Computed values

NiRhAu2 (P4mm)
functional: r²SCAN
DOS at the Fermi level (SOC included): 0.61 per eV per atom

monoclinic Mg-Pd-Sn compound Mg2Pd8Sn (C2/m)
functional: r²SCAN
DOS at the Fermi level (SOC included): 0.34 per eV per atom

monoclinic La6Sb3AsP2 (C2/m)
functional: r²SCAN+rVV10
DOS at the Fermi level (SOC included): 0.09 per eV per atom

tetragonal Mg-Bi compound MgBi2 (I4/mmm)
functional: r²SCAN+rVV10
DOS at the Fermi level (SOC included): 0.50 per eV per atom

tetragonal ThIrSi3 (thorium iridium silicide) (I4mm)
functional: r²SCAN
DOS at the Fermi level (SOC included): 0.34 per eV per atom

tetragonal La-Co-Sn-Bi compound LaCoSn2Bi (P4/mmm)
functional: r²SCAN+rVV10
DOS at the Fermi level (SOC included): 0.60 per eV per atom

rhombohedral K2TlNi3F12 (potassium thallium nickel fluoride) (R-3m)
functional: r²SCAN+U
DOS at the Fermi level (SOC included): 0.03 per eV per atom

HfZr5Co6 (Immm)
functional: r²SCAN
DOS at the Fermi level (SOC included): 0.50 per eV per atom
E_coh with spin-orbit coupling: 5.48 eV atom⁻¹

monoclinic Ba6SbPo2I3 (C2/m)
functional: r²SCAN+rVV10
DOS at the Fermi level (SOC included): 0.38 per eV per atom

LaPt4Zn (F-43m)
functional: r²SCAN
DOS at the Fermi level (SOC included): 0.39 per eV per atom
E_coh with spin-orbit coupling: 5.12 eV atom⁻¹

Ca2Au3In5 (Cmc21)
functional: r²SCAN
DOS at the Fermi level (SOC included): 0.39 per eV per atom

tetragonal Ca2Pd4GaSb3 (calcium palladium gallium antimonide) (P-4m2)
functional: r²SCAN
DOS at the Fermi level (SOC included): 0.49 per eV per atom

orthorhombic Y-Pt-Al compound Y3Pt3Al (Cmcm)
functional: r²SCAN
DOS at the Fermi level (SOC included): 0.49 per eV per atom
E_coh with spin-orbit coupling: 5.70 eV atom⁻¹

rhombohedral Ta-Rh compound TaRh3 (R-3m)
functional: r²SCAN
DOS at the Fermi level (SOC included): 0.50 per eV per atom
E_coh with spin-orbit coupling: 6.45 eV atom⁻¹

monoclinic ScPd4Sb (scandium palladium antimonide) (C2/m)
functional: r²SCAN
DOS at the Fermi level (SOC included): 0.38 per eV per atom

Sr2Au3Zn2 (Cmcm)
functional: r²SCAN
DOS at the Fermi level (SOC included): 0.38 per eV per atom